First-principles data

Ba3Ga2O6 in I4/mmm, no. 139 / r2SCAN with spin–orbit coupling / Seebeck coefficient S of the undoped material at 900 K: -499 uV/K